Calculated properties

Formula & Space group & Case & Theory & Largest long-lived local moment of the paramagnet along a single axis from dynamical mean-field theory [μ_B] \\
\hline
SrNi4O8 & R-3m & double counting: following, kelvin: 600 & r2SCAN+DMFT at 600 K, paramagnetic & 1.78 \\